DFT results

SrFe$_2$(P$_2$O$_7$)$_2$ (P$\bar{1}$, #2) by r2SCAN+U -> Sr root mean square displacement (1D RMSD) at 298 K 0.121 angstrom, Fe root mean square displacement (1D RMSD) at 298 K 0.073 angstrom, P root mean square displacement (1D RMSD) at 298 K 0.072 angstrom, O root mean square displacement (1D RMSD) at 298 K 0.097 angstrom
LaYS3 (Pnma) by r²SCAN -> c$_V$(298 K) 0.358 J/g·K
VSn$_2$ (Fddd, #70) by r²SCAN -> DOS at E$_F$ 0.47 per eV per atom
Na$_6$WN$_4$ (P4$_2$/nmc, #137) by HSE -> computed band-gap energy 2.46 eV
CrB-type YCo by r²SCAN -> formation enthalpy -0.10 eV atom⁻¹
BaSrIrGa (R3m, #160) by r2SCAN+rVV10 (remark: metallic, and in good metals electrons carry most of the heat) -> Pugh's ratio B/G 3.50, longitudinal sound velocity 2.50 km s⁻¹, transverse speed of sound 1.14 km s⁻¹, v$_m$ 1.28 km s⁻¹, T$_D$ 118 K, minimum lattice thermal conductivity 0.25 W m⁻¹ K⁻¹
TaSi$_2$C$_3$ (Imm2, #44) by HSE -> average volume per atom 11.5 Å3/atom
Pt5In (Cmmm) by BEEF-vdW -> magnetic moment per atom 0.00 μB/atom
ZnSnSi$_2$O$_6$ (C2/c, #15) by r²SCAN -> bulk modulus 66.9 GPa
LiAgCl$_2$ (P$\bar{4}$m2, #115) by GGA-PBEsol -> directionally averaged hole effective mass (harmonic mean) 1.558 m₀, Hill-averaged shear modulus G$_H$ 4.82 GPa, Young's modulus (Voigt–Reuss–Hill average) 13.72 GPa, elastic stiffness coefficient c$_{11}$ 36.85 GPa, elastic stiffness coefficient c$_{12}$ 24.24 GPa
ScHf$_2$Ir$_4$Zn (R$\bar{3}$m, #166) by r²SCAN -> electron occupation of the 3d subshell per zinc atom 10, band center ε_3d − E$_F$ of occupied Zn states -7.64 eV
Cs$_3$PuS$_3$ (P$\bar{1}$, #2) by r2SCAN+rVV10 -> magnitude of m$_s$(Pu) with SOC 4.38 μ_B
AgCuGa$_2$Te$_2$Se$_2$ (C2, #5), positive charge carriers (holes) by r2SCAN + SOC (remark: The undoped crystal's own electrons and holes change the coefficient by 10 μV/K or more up to 10¹⁸ per cm³ at 600 K and up to 10¹⁹ at 900 K, and the second set's often at heavier doping and lower temperature too. Those values, of which some even have their sign reversed, hang on the gap, and on giving electrons and holes the same relaxation time. r2SCAN usually makes a gap too narrow. HSE06 gives these bands a gap of 1.07 eV) -> Seebeck coefficient S at T = 300 K and doping concentration 1e+18 cm⁻³ 440 μV/K, Seebeck coefficient S at T = 300 K and doping concentration 1e+19 cm⁻³ 258 μV/K, Seebeck coefficient S at T = 300 K and doping concentration 1e+20 cm⁻³ 122 μV/K, Seebeck coefficient S at T = 300 K and doping concentration 1e+21 cm⁻³ 50 μV/K
CsCuCrCl$_6$ (C2, #5) by r2SCAN+U+rVV10 -> energy above the convex hull 61 meV per atom, calculated density 2.97 g/cm^3
Sr$_2$CaPd$_4$Sn$_3$ (P$\bar{4}$m2, #115) by r²SCAN -> size of the Ca NMR quadrupolar coupling C$_Q$ 3.38 MHz, highest zero-field quadrupole resonance frequency of the Ca nuclei 0.725 MHz
TaW(001) slab (Imma, #74), Ta termination above W by r²SCAN -> surface energy σ 3.07 J m-2
UGeO$_4$ (I4$_1$/amd, #141) by r2SCAN+U -> largest local moment 1.69 μ_B, saturation magnetization 0.00 T, energy of the lowest non-ferromagnetic order relative to the ferromagnetic state -6 meV per magnetic atom
CsOsF6 (R-3m) by GGA-PBEsol -> lowest optical phonon frequency at Γ (imaginary shown as negative) -27.28 cm⁻¹
NaCaVO$_4$ (Cmcm, #63) by r²SCAN -> upper limit of the phonon spectrum 960 cm⁻¹, highest long-wavelength LO phonon frequency ω$_{LO}$ 960 cm⁻¹, mean vibrational frequency 355 cm⁻¹, Debye temperature θ$_D$ from the average phonon frequency 682 K, widest phononic band gap 296 cm⁻¹, zero-point vibrational energy (ZPVE) 66.1 meV per atom
HfTiS2Se2 (C2/m) by SG4 -> computed occupied-unoccupied gap 0.000 eV
LaNiGa3 (I4mm) by r²SCAN -> ⟨v_F²⟩^(1/2) 0.60 ×10⁶ m/s, ω$_{log}$ 13 meV, Allen–Dynes root-mean-square phonon frequency ω$_2$ 16 meV, Eliashberg function moment 2∫ω α²F(ω) dω 110 meV², energy below which phonons contribute 50% of the EPC constant λ 13 meV, energy of the highest-frequency phonon mode 31 meV
InGaSn2 (P4/mmm) by HISS -> N(E) within ~0.2 eV of E$_F$ 0.395 states/eV per atom, ⟨v$_F$⟩ 13.29 10⁵ m/s
CsMnBi (P4/nmm) by r2SCAN+rVV10 and PBEsol+U -> static relative permittivity 12.8
NbWMo$_2$ (Imm2, #44) by GGA-PBEsol -> incompressibility 266 GPa
ZnS (P3m1) by r²SCAN -> position of the strongest infrared absorption band 274 cm⁻¹, IR intensity of the most intense mode 331 km/mol, total infrared intensity 533 km/mol, maximum polar LO phonon wavenumber 343 cm⁻¹; vs measured: ZnS (β, F-43m): zone-centre LO phonon = 352 cm⁻¹
ordered Mg$_{0.5}$Cd$_{0.5}$Se (P3m1, #156) by r2SCAN+rVV10 -> Pugh's ratio B/G 3.45, longitudinal sound velocity 4.01 km s⁻¹, transverse speed of sound 1.83 km s⁻¹, v$_m$ 2.07 km s⁻¹, T$_D$ 204 K, minimum lattice thermal conductivity 0.47 W m⁻¹ K⁻¹
Na$_3$U$_3$NpN$_8$ (R$\bar{3}$m, #166) by r²SCAN -> ab-plane hole mass 8.4 m₀, hole eff. mass (c direction) 18 m₀
Ge$_6$SiC (P3m1, #156), +1.5% equibiaxial strain in (0001) by GFN1-xTB (tight binding) -> lowest optical phonon frequency at Γ (imaginary shown as negative) 40.12 cm⁻¹
USb$_2$O$_6$ (C2/m, #12), n-type carriers by HSE06 + SOC (remark: The electrons are so heavy that they may hop rather than move in bands, which the calculation assumes) -> peak τ-scaled power factor σS²/τ at 300 K 6.8 ×10¹⁰ W/(m K² s), peak τ-scaled power factor σS²/τ at 600 K 4.5 ×10¹⁰ W/(m K² s), peak τ-scaled power factor σS²/τ at 900 K 3.6 ×10¹⁰ W/(m K² s)
pyrochlore Dy$_2$Sn$_2$O$_7$ by derived from a search for surface states (r2SCAN) (remark: 4f levels left out) -> semilocal E$_g$(surface)/E$_g$(bulk) 73 %
Hf$_2$ZrSn (P4/mmm, #123) by r²SCAN -> computed band-gap energy 0.00 eV
Y$_3$RuAl$_3$Sn$_2$ (P$\bar{6}$2m, #189), at the lattice parameters of Sc$_3$RuAl$_3$Sn$_2$ by OFR2 -> N(E) within ~0.2 eV of E$_F$ 0.361 states/eV per atom